Calculated properties

compound, theory, Fe spin moment [μB], V spin moment [μB]
L21 Fe2VSn, B3LYP, 2.58, 0.00